DFT results

TaMnCa<sub>2</sub>O<sub>6</sub> (space group P2<sub>1</sub>/m) was studied in r²SCAN+U, where its magnetic moment per formula unit equals 0.00 μB.
terbium oxysulfide (Tb<sub>2</sub>O<sub>2</sub>S) (space group I4/mmm) was studied in PBE0 (remark: another spin order may be lower), where its magnetic moment per formula unit equals 12.0 μB.
Cu3Ta2O8 (space group P-1) was studied in r²SCAN+U+rVV10, where its magnetic moment per formula unit equals 0.00 μB.
Au<sub>2</sub>WTa<sub>2</sub> (space group I4/mmm) was studied in optB86b-vdW, where its magnetic moment per formula unit equals 0.00 μB.
NiCoFe (space group I4mm) was studied in revTPSS, where its magnetic moment per formula unit equals 5.08 μB.
Ni3Sn2Ir4Te6 (space group P-3m1) was studied in r²SCAN+rVV10 (remark: the magnetic order is undecided), where its magnetic moment per formula unit equals 0.00 μB.
Mn<sub>3</sub>N (space group P6<sub>3</sub>22) was studied in PBEsol+SOC (remark: other calculations of this phase find no net moment), where its magnetic moment per formula unit equals 2.58 μB.
Within r²SCAN+U, BaFeAlO4 (space group P63) is found to have a magnetic moment per formula unit of 0.00 μB.
Within r²SCAN+rVV10, CoAgNi4Ga2 (space group I4/mmm) (remark: another spin order may be lower) is found to have a magnetic moment per formula unit of 2.26 μB.
Within r²SCAN, RuAg<sub>2</sub>F<sub>6</sub> (space group C2/m) is found to have a magnetic moment per formula unit of 0.00 μB.
Within r²SCAN, NiAlO4 (space group Pmmm) (remark: another spin order may be lower) is found to have a magnetic moment per formula unit of 1.12 μB.
ZnCd<sub>2</sub>HgO<sub>4</sub> (space group I-4) was studied in r²SCAN, where its magnetic moment per formula unit equals 0.00 μB.